Calculated properties

IrWO₅ (space group Amm2, no. 38)
functional: PET-MAD-S 1.6 (machine-learned potential)
cell volume V (Z = 2): 182.0 Å³

NaLiTiTeO6 (space group R3)
functional: r²SCAN
cell volume V (hexagonal axes): 349.1 Å³
number of atoms in the cell: 30
volume per atom: 11.64 Å³

LiNbOsSi (space group F4̄3m, no. 216)
functional: r²SCAN
cell volume V: 221.0 Å³
number of atoms in the cell: 16

CaMg₂La (space group Fm3̄m, no. 225)
functional: r²SCAN
cell volume V: 502.1 Å³
number of atoms in the cell: 16

L10 CrPd
functional: r²SCAN
cell volume V: 29.12 Å³
number of formula units Z: 1
volume per atom: 14.56 Å³

In₅Sn₂Bi₅ (space group C2/m, no. 12)
functional: r2SCAN+rVV10
cell volume V: 691.9 Å³
number of atoms in the cell: 24

chalcopyrite ZnGeP2 (space group I-42d)
functional: PBE0
cell volume V: 321.1 Å³
number of formula units Z: 4

Sc₆TeSe₂S₃ (space group C2/m, no. 12)
functional: r²SCAN
cell volume V (24 atoms): 475.4 Å³
volume per atom: 19.81 Å³

Sr₃Sc₄O₉ (space group R3, no. 146)
functional: r²SCAN
cell volume V (hexagonal axes, 48 atoms): 657.6 Å³

Cu₃BSe₄ (space group I4̄2m, no. 121)
functional: r2SCANh
cell volume V (Z = 2): 295.8 Å³

Ge₂OF₂ (space group C2/m, no. 12)
functional: rev-vdW-DF2
cell volume V (Z = 4): 324.7 Å³

MgPt₈ (space group I4/mmm, no. 139)
functional: MACE-MPA-0 (machine-learned potential)
cell volume V: 279.6 Å³
number of atoms in the cell: 18

La₃YSb₄ (space group Cmmm, no. 65)
functional: HSE
cell volume V (16 atoms): 536.9 Å³
volume per atom: 33.56 Å³

CdHgZn₂S₄ (space group I4̄, no. 82)
functional: LDA
cell volume V: 337.8 Å³
number of formula units Z: 2

ZnIn2Se4 (space group P-42m)
functional: r2SCAN+rVV10
cell volume V: 187.7 Å³
number of atoms in the cell: 7
volume per atom: 26.81 Å³

NaMnP (space group P4/nmm)
functional: r2SCAN+rVV10
cell volume V: 110.6 Å³
number of atoms in the cell: 6
volume per atom: 18.44 Å³

HfRuNiZn (space group Pmmm, no. 47)
functional: GGA-PBEsol
cell volume V (4 atoms): 56.23 Å³

Sn₂SSe (space group Amm2, no. 38)
functional: rev-vdW-DF2
cell volume V: 203.8 Å³
number of formula units Z: 2
volume per atom: 25.48 Å³

Cu3Au-type Au₃Li
functional: PET-OMAD-S (machine-learned potential)
cell volume V: 63.10 Å³
number of atoms in the cell: 4

KV(SO₄)₂ (space group R3̄, no. 148)
functional: r²SCAN
cell volume V (hexagonal axes): 473.4 Å³
number of atoms in the cell: 36

GaAlP₂ (space group P4̄m2, no. 115)
functional: MACE-MPA-0 (machine-learned potential)
cell volume V: 166.4 Å³
number of formula units Z: 2

LiMgCl₃ (space group Cmc2₁, no. 36)
functional: GGA-PBE
cell volume V (Z = 4): 474.4 Å³

TaRuAl2 (space group I-4m2)
functional: GGA-PBEsol
cell volume V: 119.7 Å³
number of formula units Z: 2

Ta5Mn (space group Cmmm)
functional: SevenNet-l3i5 (machine-learned potential)
cell volume V (Z = 2): 206.6 Å³
volume per atom: 17.22 Å³